cubic FrCs₃At₄ (Im3̄m)
functional: DFT (PBEsol)
volume of the conventional unit cell: 793.2 Å³
number of formula units Z: 2

cubic magnesium hafnium nitride MgHf₃N₄ (Pm3̄m)
functional: MACE-MPA-0 (machine-learned potential)
cell volume: 90.18 Å³
number of atoms in the cell: 8
volume per atom: 11.27 Å³